Computed values

Mo3 Ti1 in Cmmm by PET-MAD-S 1.6 (machine-learned potential) → bulk modulus 168 GPa
Br1 Cl2 Cs1 in Pnma by HSE06 → calculated band gap 3.90 eV
zinc-blende AlP in F-43m, -1.6% biaxial strain in the (110) plane by GFN1-xTB (tight binding) → volume 21.0 Å³/atom
Cu1 Rb2 S4 V1 in Fddd by r2SCAN+rVV10 → energy to give off solid S 1.31 eV per atom, mass that the first step gives off as S 7.3 %
Al3 Ru2 in I4/mmm by PET-OMAD-S (machine-learned potential) → bulk modulus 179 GPa
Ag1 Mo1 in Pmma by PET-OMAD-S (machine-learned potential) → lowest optical phonon at the zone centre (negative if imaginary) -57.12 cm⁻¹
LiNdTi2O6 in Pmc21 by PBEsol → static permittivity 37.3; vs lab value: Li0.5Nd0.5TiO3 (alloy, perovskite): static permittivity = 75.4 (ceramic, microwave frequency (GHz), over 98% dense, network analyser)
Ca3 O6 Te1 in R3, carriers: electrons by PBEsol, with HSE06's band energies → electrons' density-of-states mass on HSE06's bands 0.57 mₑ
Ag1 As1 Sr1 in P63/mmc, cadmium incorporated on the silver sublattice (Cd_Ag), substituted fraction x = 1/8 by PBEsol → substitution energy 0.73 eV
F1 O1 Sb1 in Pmn21 by PBE → density 5.11 g/cm³, cohesive energy 4.03 eV/atom
NV⁻ in diamond at (+0.6, +0.6, 0)% strain, 2.45% ¹³C by r2SCAN hyperfine tensors in a cluster-correlation expansion (single nuclei) → Ramsey time T2* 0.468 µs
Cu1 Rh2 Sb1 in I4/mmm, element: Sb by PBEsol, harmonic → lowest optical phonon at Γ (negative if imaginary) by PBEsol 115 cm⁻¹, highest phonon at Γ without the LO shift by PBEsol 217 cm⁻¹, lowest phonon among the waves that double the cell (negative if imaginary) by PBEsol -41 cm⁻¹, most imaginary phonon (negative, or 0 if there is none) by PBEsol -41 cm⁻¹, top of the phonon spectrum by PBEsol 236 cm⁻¹
Se1 Ta2 in P4/nmm by MACE-MPA-0 (machine-learned potential) → energy of formation -0.46 eV/atom
Pa1 Tc2 Ti1 in Fm-3m by r2SCAN → density 11.34 g/cm³, cohesive energy 6.26 eV/atom, states at Fermi level 0.92 per eV per atom
LaNpF6 in Amm2 by r2SCAN (remark: the magnetic order is undecided) → largest atomic moment 3.51 μB, magnetisation 0.43 T, lead of parallel spins over the best other order 0.0 meV per magnetic atom
ordered Mg0.5Zn0.5O in P-6m2, +2% biaxial strain in (0001), no Poisson relaxation by PBEsol → mean distance to the nearest neighbour 2.046 Å, shortest distance from O to its first shell of neighbours 2.046 Å, longest distance from O to its first shell of neighbours 2.141 Å
ordered AlAs0.5P0.5 in P3m1 by PBEsol → elastic constant C33 158.9 GPa, elastic constant C44 33.19 GPa, Poisson's ratio (Hill average) 0.280, Vickers hardness (empirical estimate) 6.174 GPa, longitudinal speed of sound in a polycrystal 6.604 km/s, transverse speed of sound in a polycrystal 3.653 km/s
Na4 O4 Sn1 in P-421c by r2SCAN → density 3.70 g/cm³, energy above competing phases 60 meV/atom, cohesive energy 3.78 eV/atom
SrCuScS3 in Cmcm by r2SCAN → volume 20.1 Å³/atom
Pb3SnSeTe3 in P4/mmm by PBE → lowest optical phonon at the zone centre (negative if imaginary) -41.15 cm⁻¹
In1 Ir1 Mg1 Pd1 in F-43m by PBE → net moment 0.00 μB/atom
Li1 Na1 O4 U1 in Pnma by HSE06, on the structure from r2SCAN → electronic permittivity in HSE06 3.63
K1 Mo3 Te9 in Cm by r2SCAN+rVV10, from the Fermi surface → mean plasma frequency 2.06 eV
hexagonal PdTe by PBEsol → resistivity times mean free path, ρλ (in the basal plane) 11.67 10⁻¹⁶ Ω m², resistivity times mean free path, ρλ (along c) 6.736 10⁻¹⁶ Ω m²
B2 Ge1 Ir5 Zn2 in P4/mbm by r2SCAN → energy of formation -0.28 eV/atom
half-Heusler TiNiGe by PBEsol → bulk modulus 160 GPa
Fe3 Na7 O4 S4 in P-4 by r2SCAN → energy of formation -1.40 eV/atom
Ge1 Pb1 Se4 Sr1 in Ama2 by r2SCAN+rVV10 → net moment 0.00 μB/atom
Na2Te in Fm-3m, at 6 GPa by GW (G₀W₀@LDA) → calculated band gap 4.01 eV
KPbF3 in P213 by r2SCAN → density 4.85 g/cm³, cohesive energy 3.93 eV/atom
Cr3 Li3 Mg2 O8 in F222 by PBEsol → density 4.27 g/cm³
Sc2(CN2)3 in P6322 by r2SCAN → density 2.36 g/cm³, energy above competing phases -65 meV/atom, cohesive energy 6.28 eV/atom